| Compound | Symmetry | Case | Method | Remark | Result |
|---|---|---|---|---|---|
| Ge3 Si1 | Pmma | +3% biaxial strain in the (010) plane | rVV10 | - | energy relative to the unstrained cell 16.27 meV/atom; mean in-plane stress, positive in tension 3.713 GPa |
| Br1 H2 I3 Tl2 | Fmm2 | +0.5% biaxial strain in the (001) plane | PET-MAD-S 1.6 (machine-learned potential) | - | energy relative to the unstrained cell 0.144 meV/atom; mean in-plane stress, positive in tension 0.141 GPa |
| Al1 Ga4 Sb5 | Cm | -0.8% biaxial strain in the (11-20) plane | PET-MAD-S 1.6 (machine-learned potential) | - | energy relative to the unstrained cell 1.231 meV/atom; mean in-plane stress, positive in tension -0.844 GPa |
| Al3 P1 Sb2 | I-4m2 | +1% biaxial strain in the (110) plane | vdW-DF-C09 | - | energy relative to the unstrained cell 1.476 meV/atom; mean in-plane stress, positive in tension 0.883 GPa |
| Mg1 O2 Zn1 | Pmmn | +2% biaxial strain in the (100) plane | PET-MAD-S 1.6 (machine-learned potential) | - | energy relative to the unstrained cell 8.240 meV/atom; mean in-plane stress, positive in tension 6.717 GPa |
| TaNb5S6 | P-31m | +3% biaxial strain in the (0001) plane | DFT (r2SCAN) | doubtful | energy relative to the unstrained cell 24.15 meV/atom |
| AlIn3P2AsSb | P1 | +2% uniaxial strain along [010], other dimensions held | DFT (r2SCAN) | - | energy relative to the unstrained cell 3.074 meV/atom; uniaxial stress, positive in tension 1.805 GPa |
| Mg1 O6 Ta1 Ti2 | R3 | -1.6% biaxial strain in the (0001) plane | DFT (PBEsol) | - | energy relative to the unstrained cell 5.410 meV/atom; mean in-plane stress, positive in tension -5.043 GPa |
| F6 K3 Zn1 | P-1 | -3% biaxial strain in the (001) plane | PET-MAD-S 1.6 (machine-learned potential) | - | energy relative to the unstrained cell 3.027 meV/atom; mean in-plane stress, positive in tension -0.817 GPa |
| C1 Cd1 N2 | R-3m | +1% biaxial strain in the (0001) plane | PET-MAD-S 1.6 (machine-learned potential) | - | energy relative to the unstrained cell 1.028 meV/atom; mean in-plane stress, positive in tension 1.234 GPa |
| Ag1 Cl6 Cs2 Rh1 | P-3m1 | -1% biaxial strain in the (10-10) plane | DFT (r2SCAN) | - | energy relative to the unstrained cell 0.486 meV/atom; mean in-plane stress, positive in tension -0.268 GPa |
| B20 RuGe | P213 | -2% uniaxial strain along [001] | PET-OMat-S (machine-learned potential) | - | energy relative to the unstrained cell 2.353 meV/atom; uniaxial stress, positive in tension -2.706 GPa |